InGa3Al2P6 [P3m1] by DFT (PBEsol) -> unit-cell volume 252.8 Å³, number of atoms in the cell 12
FeAl2VO6 [R3] by hybrid DFT (HSE06) -> unit-cell volume (hexagonal axes) 278.4 Å³, number of formula units Z 3, volume per atom 9.280 Å³